DFT results

formula, space group, functional, extinction ratio of the wire grid at 365 nm [dB], transmission of the wire grid at 365 nm [%]
Ag2HgO4Si, Fmm2, "Meep, on r²SCAN with the gap of HSE06", 2.8, 87